Calculated properties

Formula, Space group, Method, Refractive index at long wavelengths, Electronic permittivity, Refractive index at 589 nm, Birefringence at long wavelengths, Birefringence at 589 nm, Onset of direct absorption at 1 per μm [eV]
Rb3AgNp2O9, P-3m1, r2SCAN shifted to the HSE06 gap, 2.24, 5.02, 2.40, 0.039, 0.075, 2.72
Tl₂GeSe₃, #2, r2SCAN+rVV10 shifted to the HSE06 gap, 2.92, 8.54, 3.54, 0.276, 0.473, 1.90